DFT results

compound & space group & system & theory & remark & result \\
\hline
Ta6MoRh & Cmmm & - & GGA-PBEsol & - & lowest optical phonon at the zone centre (negative if imaginary) 110.4 cm⁻¹; electron-phonon coupling constant λ 0.362; electrons' mean free path at 300 K 8.558 nm \\
SiTaZr & Fmmm, no. 69 & - & GGA-PBEsol & - & lowest optical phonon at the zone centre (negative if imaginary) 119.2 cm⁻¹; electron-phonon coupling constant λ 0.365; electrons' mean free path at 300 K 5.631 nm \\
AuInS$_{2}$ & P4$_{2}$/m, no. 84 & - & MACE-MPA-0 (machine-learned potential) & - & lowest optical phonon at the zone centre (negative if imaginary) 48.03 cm⁻¹ \\
CaZnPH & R-3m & - & r²SCAN & - & lowest optical phonon at the zone centre (negative if imaginary) 94.37 cm⁻¹ \\
K$_{2}$MgTe$_{4}$Ti & I$\bar{4}$2m, no. 121 & - & vdW-DF2 & - & lowest optical phonon at the zone centre (negative if imaginary) 49.37 cm⁻¹ \\
Ba$_{2}$OTe & P4/nmm, no. 129 & +1.5% shear deformation between [001] and [100] & r²SCAN & - & lowest optical phonon at the zone centre (negative if imaginary) 36.54 cm⁻¹; mean electronic relative permittivity 4.835; long-wavelength refractive index (mean over directions) 2.199 \\
Sb2OSeS & P1 & - & r2SCAN+D3(BJ) & - & lowest optical phonon at the zone centre (negative if imaginary) 39.64 cm⁻¹ \\
Au$_{2}$MgMnN$_{2}$Ni$_{4}$ & I4/mmm, no. 139 & -3% biaxial (100) strain at constant perpendicular cell length & MACE-MPA-0 (machine-learned potential) & not the ground state & lowest optical phonon at the zone centre (negative if imaginary) 57.99 cm⁻¹ \\